crystal  space group  functional  result
Bi2N2Se3  P-1, no. 2  r²SCAN+rVV10  unit cell volume 195.5 Å³; number of formula units Z 1
AlGa2P3  Cmc21  MACE-MPA-0 (machine-learned potential)  cell volume V 503.0 Å³; number of formula units Z 4